Computed values

AlZn2Y2 (Cmmm)
functional: r2SCAN
energy above hull: 35 meV/atom
cohesive energy: 3.39 eV/atom
states at Fermi level: 0.73 per eV per atom
unenhanced Sommerfeld coefficient: 8.60 mJ/(mol K²)
density: 5.22 g/cm³

La2Cu3Si (Fmmm)
functional: r2SCAN
energy above hull: 41 meV/atom
cohesive energy: 4.43 eV/atom
states at Fermi level: 0.65 per eV per atom
unenhanced Sommerfeld coefficient: 9.24 mJ/(mol K²)
density: 6.48 g/cm³

GaRu3Mn2 (Cmmm)
functional: r2SCAN
energy above hull: 31 meV/atom
cohesive energy: 4.93 eV/atom
states at Fermi level: 0.70 per eV per atom
unenhanced Sommerfeld coefficient: 9.96 mJ/(mol K²)
density: 9.99 g/cm³

PtPd2Mg (P4/mmm)
functional: r2SCAN
energy above hull: 4 meV/atom
cohesive energy: 4.42 eV/atom
states at Fermi level: 1.00 per eV per atom
unenhanced Sommerfeld coefficient: 9.48 mJ/(mol K²)
density: 11.82 g/cm³
formation energy with spin-orbit coupling: -0.508 eV/atom

La8P3Te3S (R-3m)
functional: r2SCAN+rVV10
energy above hull: 56 meV/atom
cohesive energy: 5.47 eV/atom
states at Fermi level: 0.48 per eV per atom
unenhanced Sommerfeld coefficient: 16.8 mJ/(mol K²)
density: 5.68 g/cm³
formation energy with spin-orbit coupling: -1.803 eV/atom

RuNb3 (P4/mmm)
functional: r2SCAN
energy above hull: 0.0 meV/atom
cohesive energy: 6.65 eV/atom
states at Fermi level: 0.47 per eV per atom
unenhanced Sommerfeld coefficient: 4.44 mJ/(mol K²)
density: 9.44 g/cm³

Al3CrHf3Ge2 (P-62m)
functional: r2SCAN
energy above hull: 103 meV/atom
cohesive energy: 5.00 eV/atom
states at Fermi level: 0.68 per eV per atom
unenhanced Sommerfeld coefficient: 14.31 mJ/(mol K²)
density: 8.87 g/cm³
formation energy with spin-orbit coupling: -0.439 eV/atom

Ga4Pt3Pd (R3)
functional: r2SCAN
energy above hull: 13 meV/atom
cohesive energy: 4.75 eV/atom
states at Fermi level: 0.21 per eV per atom
unenhanced Sommerfeld coefficient: 4.00 mJ/(mol K²)
density: 13.57 g/cm³
formation energy with spin-orbit coupling: -0.658 eV/atom

Al3Ta2Ti3 (Immm)
functional: r2SCAN
energy above hull: 57 meV/atom
cohesive energy: 5.41 eV/atom
states at Fermi level: 0.70 per eV per atom
unenhanced Sommerfeld coefficient: 13.12 mJ/(mol K²)
density: 7.31 g/cm³
formation energy with spin-orbit coupling: -0.316 eV/atom

Hf3InN (Cmcm)
functional: r2SCAN
energy above hull: 0.0 meV/atom
cohesive energy: 6.22 eV/atom
states at Fermi level: 0.41 per eV per atom
unenhanced Sommerfeld coefficient: 4.85 mJ/(mol K²)
density: 12.47 g/cm³
formation energy with spin-orbit coupling: -0.965 eV/atom

NiCaAsN (P4/nmm)
functional: r2SCAN
energy above hull: 0.0 meV/atom
cohesive energy: 4.36 eV/atom
states at Fermi level: 0.29 per eV per atom
unenhanced Sommerfeld coefficient: 2.72 mJ/(mol K²)
density: 5.28 g/cm³

AuAg2Mg4 (R-3m)
functional: r2SCAN
energy above hull: 75 meV/atom
cohesive energy: 2.55 eV/atom
states at Fermi level: 0.25 per eV per atom
unenhanced Sommerfeld coefficient: 4.20 mJ/(mol K²)
density: 6.17 g/cm³
formation energy with spin-orbit coupling: -0.273 eV/atom